Calculated properties

r2SCAN with HSE06 band edges run on olivine-type Mg2Se4Si, magnesium on the silicon site finished: E_ZPL (electron capture, initial charge -1) = 2.04 eV, relaxation energy E_rel (electron capture, initial charge -1) = 0.48 eV, mean phonon energy ħω for electron capture at q = -1 = 28 meV, lower bound on the HR factor for electron capture at charge -1 = 17.0, classical electron capture barrier for charge state -1 = 1.25 eV, luminescence peak if a centre of charge -1 captures an electron radiatively = 1.55 eV
r2SCAN with HSE06 band edges run on Be2Ge2AsP3 (C2), Ge vacancy (remark: further charges may be stable) finished: E_ZPL (electron capture, initial charge +1) = 1.24 eV, relaxation energy E_rel (electron capture, initial charge +1) = 0.40 eV, mean phonon energy ħω for electron capture at q = +1 = 28 meV, lower bound on the HR factor for electron capture at charge +1 = 14.5, classical electron capture barrier for charge state +1 = 0.44 eV, luminescence peak if a centre of charge +1 captures an electron radiatively = 0.84 eV
r2SCAN+rVV10 with HSE06 band edges run on tetragonal LiSTl (P4/nmm), thallium on the lithium site finished: ZPL energy for hole capture by the 0 charge state = 0.85 eV, relaxation energy for hole capture in charge state 0 = 0.61 eV, mean phonon energy Eph for capture of a hole by the 0 charge state = 19 meV, classical barrier ΔEb for non-radiative hole capture in the 0 charge state = 0.02 eV
r2SCAN with HSE06 band edges run on cubic ordered Sr0.25Ca0.75O (Pm-3m), oxygen vacancy, 3d site at (0.5, 0, 0) (remark: further charges may be stable) finished: E_ZPL (electron capture, initial charge +2) = 2.92 eV, relaxation energy E_rel (electron capture, initial charge +2) = 0.83 eV, mean phonon energy ħω for electron capture at q = +2 = 50 meV, lower bound on the HR factor for electron capture at charge +2 = 16.6, classical electron capture barrier for charge state +2 = 1.33 eV, luminescence peak if a centre of charge +2 captures an electron radiatively = 2.10 eV